Simulation summary

formula, symmetry, case, method, remark, result, experiment
Zn₄B₆O₁₂S, "I4̄3m, #217", -, r2SCAN, -, bulk modulus 192 GPa, -
HfPtNiZn, "F4̄3m, #216", +1% biaxial strain in the (111) plane, HSE12+SOC, -, volume 15.3 Å³/atom, -
Rb₂MnHgCl₆, "Fm3̄m, #225", -, HSE06, not the ground state, calculated band gap 1.53 eV, -
Sc4Al3N7, R3m, -, r2SCAN, -, density 4.238 g/cm³; mean distance to the nearest neighbour 2.141 Å; lattice constant a 3.054 Å; lattice constant c 52.21 Å; mean distance from the Al site to its 6 nearest neighbours 2.098 Å, -
CrIr₂Pd, "R3̄m, #166", -, r2SCAN, -, unscreened plasma energy of free electrons 5.89 eV; least unscreened plasma energy over polarisations 3.20 eV; plasmonic quality −ε1/ε2 at 633 nm 0.45; sunlight absorbed by an opaque piece 27 %; daylight through a 10 nm film 12 %; width of hyperbolic range 0.00 eV, -
"amorphous gallium-germanium-arsenic-tellurium (15 at.% Ga, 9 at.% Ge, 20 at.% As and 56 at.% Te)", -, -, r2SCAN+rVV10, a learned potential made the glass; its conductivities tend to be high, Cahill-Pohl minimum thermal conductivity at 300 K 0.27 W/(m K); Cahill-Pohl minimum thermal conductivity at high temperature 0.27 W/(m K); longitudinal speed of sound 2.37 km/s; transverse speed of sound 1.31 km/s, -
Hf₃PdCu₂Al₃, "P6̄2m, #189", -, r2SCAN, -, mean interband ε2 from 800 to 2500 nm 34, -
CrO, "Cccm, #66", -, r2SCAN+U, -, mean phonon frequency (Cr) 239 cm-1; mean phonon frequency (O) 469 cm-1, -
Mg₂FeRuAs₂, "C2/m, #12", -, r2SCAN, "metallic, and in good metals electrons carry most of the heat", bulk over shear modulus 2.26; longitudinal sound speed 5.17 km/s; transverse sound speed 2.73 km/s; mean sound speed 3.05 km/s; Debye temperature 356 K; minimum lattice thermal conductivity 0.91 W/(m K), -
CeAcBeN₃, "P2₁/m, #11", -, r2SCAN shifted to the HSE06 gap, -, refractive index at long wavelengths 2.78; electronic permittivity 7.76; refractive index at 589 nm 3.32; birefringence at long wavelengths 0.155; birefringence at 589 nm 0.328; onset of direct absorption at 1 per μm 1.95 eV, -
Rb₄Th₂(P₂Se₆)₃, "P1̄, #2", -, r2SCAN+rVV10, -, electron density of states mass 5.4 m_e; effective density of conduction states at 300 K 3.1e+20 per cm³; distance to the next conduction band 0.01 eV; hole mass 2.3 m_e; hole density of states mass 3.5 m_e; effective density of valence states at 300 K 1.6e+20 per cm³, -
CaLaPdPt, "Amm2, #38", -, r2SCAN, -, bulk modulus 70 GPa, -
hexagonal BaCoO₃, -, -, r2SCAN+U, "In frozen waves, with the same functional and other k-points, the mode nearest to the one at 206 cm⁻¹ lies at 169, so that frequency is doubtful; In frozen waves, with the same functional and other k-points, the mode nearest to the one at 292 cm⁻¹ lies at 310, so that frequency is doubtful", percent change of axes for 1 percent of volume (a) 0.37; percent change of axes for 1 percent of volume (c) 0.27, -
AgSnSeF, "P4/nmm, #129", electron transport, r2SCAN + spin-orbit coupling, "The undoped crystal's own electrons and holes change the coefficient by 10 μV/K or more up to 10¹⁸ per cm³ at 900 K, and the second set's often at heavier doping and lower temperature too. Those values hang on the gap, and on giving electrons and holes the same relaxation time. r2SCAN usually makes a gap too narrow. HSE06 gives these bands a gap of 1.60 eV", Seebeck coefficient at 900 K (doping 1e+18 per cm³) -681 μV/K; Seebeck coefficient at 900 K (doping 1e+19 per cm³) -539 μV/K; Seebeck coefficient at 900 K (doping 1e+20 per cm³) -342 μV/K; Seebeck coefficient at 900 K (doping 1e+21 per cm³) -152 μV/K, -
Y₃NiZn₃Ge₂, "P6̄2m, #189", -, r2SCAN, -, states at the Fermi level per eV per atom of its element (Y 4d) 0.55; states at the Fermi level per eV per atom of its element (Ni 3d) 0.29; states at the Fermi level per eV per atom of its element (Zn 3d) 0.011; states at the Fermi level per eV per atom of its element (Ge 4s) 0.005; states at the Fermi level per eV per atom of its element (Ge 4p) 0.21, -
"Mg(101̄0) [P6₃/mmc] grown on AlGaN₂(010) [Pmc2₁] [wurtzite (10-10)], lattice match 3", -, -, r2SCAN+rVV10, this method failed a lab check: work of separation, work of separation 1.70 J/m², -
NbFe₆P₄, "P6̄m2, #187", -, r2SCAN, -, largest spin moment within a sphere 2.13 μB, -
BaRhIrSn2, P4/nmm, "(100) surface, 9.2 Å film", vdW-DF-cx, -, density of states within about 0.2 eV of the Fermi level 0.626 states/eV per atom, -
BaY₂TiO₆, "C2/m, #12", -, r2SCAN, -, density 4.89 g/cm³; energy above competing phases 103 meV/atom; cohesive energy 6.74 eV/atom, -
CaMn₄S₈, "R3̄m, #166", -, HSE06, -, calculated band gap 0.00 eV, -
hexagonal Ni₂Si, -, -, r2SCAN, -, shear modulus 67.9 GPa; Young's modulus 185 GPa; Poisson ratio 0.36; density 7.56 g/cm³; hydrostatic bulk modulus 226 GPa; universal anisotropy index 0.77, "density 7.88 g/cm³ (θ, hexagonal, X-ray); Ni2Si (Pnma): Young's modulus 160.88 GPa; Ni2Si (orthorhombic Pbnm, Pnma): bulk modulus 147 GPa (x-ray diffraction)"
(NH4)2(N2H6)(SO4)2, P-1, -, r2SCAN+rVV10, -, elastic constant (C44) 12.0 GPa; elastic constant (C55) 16.3 GPa; elastic constant (C66) 12.5 GPa; elastic constant (C14) -3.3 GPa; elastic constant (C15) 6.8 GPa; elastic constant (C16) 3.3 GPa, -
TaPt12Al3, P4/mmm, -, r2SCAN, -, field gradient Vzz (Ta) 0.43 ×10²¹ V/m²; field gradient's asymmetry (Ta) 0.00; quadrupole coupling size (Ta) 33.3 MHz; highest NQR line (Ta) 7.14 MHz, -
Hg0.125Zn0.8125Mg0.0625Te/Al0.625Ga0.375Sb on GaSb(110), -, -, HSE06 + spin-orbit coupling, this method failed a lab check: barrier for electrons, electron barrier from the first layer into the second 0.0915 eV, -
Y₂RhAu, "Amm2, #38", -, r2SCAN, -, interband ε2 (0.5 eV) 46; interband ε2 (0.75 eV) 51; interband ε2 (1 eV) 33; interband ε2 (1.25 eV) 25; interband ε2 (1.5 eV) 19; interband ε2 (2 eV) 16, -
C12H10N2O3, P-1, -, HSE06, -, calculated band gap 2.92 eV, -
Pu(HF₂)F₂, "Cmcm, #63", -, r2SCAN+U, -, mean Bader charge (Pu) 2.38 e; mean Bader charge (H) 0.75 e; mean Bader charge (F) -0.78 e, -
ZnBeSe₂, "I4̄2d, #122", Zn vacancy, r2SCAN with HSE06 band edges, -, zero phonon line (electron capture at charge -1) 2.35 eV; relaxation energy (electron capture at charge -1) 0.36 eV; mean phonon energy (electron capture at charge -1) 43 meV; lower bound on the Huang Rhys factor (electron capture at charge -1) 8.4; classical barrier to nonradiative capture (electron capture at charge -1) 2.71 eV; emission peak if radiative (electron capture at charge -1) 1.98 eV, -
Ag₂SnV₃S₆, "P6̄2m, #189", -, r2SCAN, -, plasma frequency 2.00 eV; rms Fermi velocity 2.18 ×10⁵ m/s; resistivity times mean free path 28.7 ×10⁻¹⁶ Ω m²; lowest plasma frequency 1.99 eV; highest plasma frequency 2.01 eV; resistivity times mean free path along best axis 26.7 ×10⁻¹⁶ Ω m², -
ThTa₆Cl₁₈, "R3̄, #148", -, r2SCAN+rVV10, -, energy above hull 0.0 meV/atom; cohesive energy 4.97 eV/atom; density 5.08 g/cm³; formation energy with spin-orbit coupling -1.765 eV/atom, -
eta-Ta2N3, Pnma, -, r2SCAN, -, plasma frequency 2.63 eV; rms Fermi velocity 3.18 ×10⁵ m/s; resistivity times mean free path 24.0 ×10⁻¹⁶ Ω m²; lowest plasma frequency 1.78 eV; highest plasma frequency 3.37 eV; resistivity times mean free path along best axis 14.2 ×10⁻¹⁶ Ω m², -
MnFe₅(211) surface, "F4̄3m, #216", -, r2SCAN, -, surface energy 2.18 J/m2, -